Calculated properties

According to PET-MAD, anharmonic (SCPH), on a structure that the potential relaxed and DFT didn't, the copper scandium selenide CuScSe2 (P3m1, no. 156) (temperature: 300) has a lowest static phonon frequency in the supercell at room temperature (SCPH, machine-learned potential) of 37 cm^-1, a static-limit frequency of the lowest-lying mode that doubles the unit cell, from SCPH at room temperature with a machine-learned force field of 37 cm^-1, a static frequency of the lowest-lying zone-centre optic mode, provided it is polar, at room temperature by SCPH with a machine-learning interatomic potential of 80 cm^-1, a lattice anharmonicity σ from SCPH calculations at room temperature with a machine-learned force field of 0.30, a vibrational contribution to the free energy at room temperature by SCPH with a machine-learned force field (MLFF) of -29.9 meV per atom and a SCPH stabilisation temperature with a machine-learned force field of 0.0 K.